DFT results

When CaS2O6 (R-3m) is calculated with HSE, the conventional cell volume (hexagonal axes, Z = 3) is 472.8 Å³ and the volume per atom is 17.51 Å³.